DFT results

derived from G0W0 from HSE06 gives AlGaN$_{2}$ in P3m1 an E$_{g}$(G0W0) − E$_{g}$(HSE06) of 0.80 eV.